Calculated properties

Ba4Mn3O12Yb in #166 was studied in r²SCAN+U, where its sizes of spin moments (with spin-orbit coupling, Yb) equals 1.01 μB, its sizes of spin moments (with spin-orbit coupling, Mn) equals 2.50 μB and its net spin moment (with spin-orbit coupling) equals 1.11 μB per formula unit.

NiPt2 in #71 was studied in DFT-r2SCAN, where its sizes of spin moments (with spin-orbit coupling, Ni) equals 0.95 μB, its sizes of spin moments (with spin-orbit coupling, Pt) equals 0.37 μB and its net spin moment (with spin-orbit coupling) equals 1.60 μB per formula unit.

Al2Au6Cr in #69 was studied in DFT-r2SCAN, where its sizes of spin moments (with spin-orbit coupling, Cr) equals 3.53 μB.

Mn2O8PaRb3 in #5 was studied in r²SCAN+U, where its sizes of spin moments (with spin-orbit coupling, Mn) equals 2.32 μB and its net spin moment (with spin-orbit coupling) equals 6.00 μB per formula unit.

Within DFT-r2SCAN, PtV2 in #69 is found to have a sizes of spin moments (with spin-orbit coupling, V) of 0.63 μB.

AlMnPt2 in #123 was studied in DFT-r2SCAN, where its sizes of spin moments (with spin-orbit coupling, Mn) equals 4.10 μB.

Cl6CsNaNp in #163 was studied in r²SCAN+rVV10, where its sizes of spin moments (with spin-orbit coupling, Np) equals 2.72 μB and its net spin moment (with spin-orbit coupling) equals 2.87 μB per formula unit.

AmCaFe2O6 in #4 was studied in r²SCAN+U, where its sizes of spin moments (with spin-orbit coupling, Fe) equals 3.88 μB and its sizes of spin moments (with spin-orbit coupling, Am) equals 4.45 μB.

CoInTe3Ti in #11 was studied in r²SCAN+rVV10, where its sizes of spin moments (with spin-orbit coupling, Co) equals 1.80 μB.

Within r²SCAN+U, CoIrO6Sr2 in #2 is found to have a sizes of spin moments (with spin-orbit coupling, Co) of 2.63 μB, a sizes of spin moments (with spin-orbit coupling, Ir) of 1.05 μB and a sizes of spin moments (with spin-orbit coupling, O) of 0.17 μB.

Within r²SCAN+U, HfNpO6Sr2 in #12 is found to have a sizes of spin moments (with spin-orbit coupling, Np) of 2.46 μB.

CoGaO4Tl in #74 was studied in r²SCAN+U, where its sizes of spin moments (with spin-orbit coupling, Co) equals 2.63 μB.

Within DFT-r2SCAN, IrNi14Zn in #38 is found to have a sizes of spin moments (with spin-orbit coupling, Ir) of 0.50 μB and a net spin moment (with spin-orbit coupling) of 10.29 μB per formula unit.

Within DFT-r2SCAN, CCe2Re2Si2 in #12 is found to have a sizes of spin moments (with spin-orbit coupling, Ce) of 0.73 μB.

BaCrO6Sb in #149 was studied in r²SCAN+U, where its sizes of spin moments (with spin-orbit coupling, Cr) equals 1.02 μB.

Within r²SCAN+U+rVV10, Co3TeO8 in R-3m is found to have a sizes of spin moments (with spin-orbit coupling, Co) of 0.18 μB and a net spin moment (with spin-orbit coupling) of 1.00 μB per formula unit.

Hf2Mn in #164 was studied in DFT-r2SCAN, where its sizes of spin moments (with spin-orbit coupling, Hf) equals 0.20 μB and its sizes of spin moments (with spin-orbit coupling, Mn) equals 3.50 μB.

CaO6OsSc in #163 was studied in DFT-r2SCAN, where its sizes of spin moments (with spin-orbit coupling, Os) equals 0.43 μB and its net spin moment (with spin-orbit coupling) equals 0.92 μB per formula unit.

Within r²SCAN+rVV10, Cl6NpSc in #12 is found to have a sizes of spin moments (with spin-orbit coupling, Np) of 3.53 μB and a net spin moment (with spin-orbit coupling) of 3.88 μB per formula unit.

NpPa2Rb2Se6 in #12 was studied in r²SCAN+rVV10, where its sizes of spin moments (with spin-orbit coupling, Pa) equals 1.12 μB and its sizes of spin moments (with spin-orbit coupling, Np) equals 3.61 μB.

Within DFT-r2SCAN, NpO4Tl2 in #139 is found to have a sizes of spin moments (with spin-orbit coupling, Np) of 0.86 μB.

Within DFT-r2SCAN, Co3IrSc2 in #166 is found to have a sizes of spin moments (with spin-orbit coupling, Sc) of 0.30 μB, a sizes of spin moments (with spin-orbit coupling, Co) of 1.75 μB, a sizes of spin moments (with spin-orbit coupling, Ir) of 0.24 μB and a net spin moment (with spin-orbit coupling) of 4.10 μB per formula unit.

Li3PaTe6V2 in #12 was studied in r²SCAN+rVV10, where its sizes of spin moments (with spin-orbit coupling, V) equals 2.51 μB.

Within r²SCAN+rVV10, AlBa2Te5Ti in #36 is found to have a sizes of spin moments (with spin-orbit coupling, Ti) of 0.95 μB and a net spin moment (with spin-orbit coupling) of 1.00 μB per formula unit.